Simulation summary

Formula & Symmetry & Case & Theory & Result \\
\hline
delafossite CoCuO$_{2}$ & R$\bar{3}$m, No. 166 & - & r2SCAN+U & electron effective mass in the ab plane 0.92 m_0; electron effective mass along the c axis 0.74 m_0 \\
niobium diphosphide & C2/m, No. 12 & -0.5% biaxial strain in the (001) plane & r2SCAN & V/N 16 Å^3/atom \\
Cu$_{2}$Sc$_{5}$ & C2/c, No. 15 & - & r2SCAN & ρ × λ (worst axis) 71.7 ×10⁻¹⁶ Ω m² \\
IrCo & Pmmn, No. 59 & - & r2SCAN & Co-projected spin moment magnitude from a calculation with spin-orbit coupling 1.95 μB; Ir-projected spin moment magnitude from a calculation with spin-orbit coupling 0.33 μB \\